Simulation summary

At the r²SCAN+rVV10 level, AuBa2Sb (Fm-3m, No. 225) (temp. 300 K) shows a 50% thermal conductivity accumulation frequency at 100 nm grain size of 59 1/cm and a 90% thermal conductivity accumulation frequency at 100 nm grain size of 105 1/cm.